We ran LDA on AuCd [P63/mmc] and found that its volume of the conventional unit cell (4 atoms) is 82.65 Å³ and its volume per atom is 20.66 Å³.

When Au₃Cr [I4/mmm] is calculated with LDA, the unit cell volume (8 atoms) is 126.7 Å³ and the volume per atom is 15.83 Å³.

When CuHfP2 [P4/nmm] is calculated with r2SCAN+SOC, the cell volume (Z = 2) is 118.1 Å³.

We ran r2SCAN+rVV10 on AlC₂Hf₄ [P6₃/mmc] and found that its conventional cell volume (Z = 2) is 229.0 Å³.

We ran HSE06 on Sr2La2O5 [Cc] and found that its conventional cell volume is 563.8 Å³ and its number of atoms in the cell is 36.

When C₃Sn₃Ti₅ [P3m1] is calculated with r2SCAN, the cell volume (11 atoms) is 168.7 Å³.

When C₃W₄ [R3̄m] is calculated with vdW-DF-cx, the unit-cell volume (hexagonal axes, Z = 3) is 236.9 Å³.

When NiZr₃ [P4/mmm] is calculated with EAM (force field), the cell volume is 77.23 Å³ and the number of formula units Z is 1.